We ran r2SCAN+rVV10 on Ca4AsCl5 in C2/m, monoclinic and found that its hole mass (along b) is 0.32 m_e, its hole mass (at 4° from c) is 5.2 m_e and its hole mass (at 4° from the normal to the bc plane) is 21 m_e.